Simulation summary

- cubic Zn3PdN (No. 221): OFR2 conventional cell volume (5 atoms) 65.70 Å³